First-principles data

Compound	Symmetry	Functional	CIELAB lightness L*	a*	b* (CIELAB color)	CIELAB chroma C*
PtAu5Zn8	I-4	r2SCAN meta-GGA	92	1	3	3